Benchmark for UCoAl (P-62m)

Lattice constant c. Calculations give 3.984 Å with DFT-PBEsol. Measurements give 3.966 Å (Fe2P type).